ZrY5 [Cmmm]; r2SCAN; electronic DOS at the Fermi energy 0.91 per eV per atom
PdGeIrO6 [P-31c]; r2SCAN; electronic DOS at the Fermi energy 0.29 per eV per atom
SnAlAg2Se4 [I-4]; r²SCAN+rVV10; electronic DOS at the Fermi energy 0.33 per eV per atom
Pd2Si [P4/nmm]; r2SCAN; electronic DOS at the Fermi energy 0.13 per eV per atom
Nb4TaSc [P-1]; r2SCAN; electronic DOS at the Fermi energy 1.19 per eV per atom
PaPuSe4 [P4/mmm]; r²SCAN+rVV10; electronic DOS at the Fermi energy 0.11 per eV per atom
ZnBaSb2 [Pnma]; r²SCAN+rVV10; electronic DOS at the Fermi energy 0.074 per eV per atom
Au2La4N [I4/mmm]; r2SCAN; electronic DOS at the Fermi energy 0.79 per eV per atom